Task: estimate the r²SCAN result for Zr2PdNi3In2 (P-4m2).
Answer: cell volume V 128.4 Å³, number of formula units Z 1 and volume per atom 16.05 Å³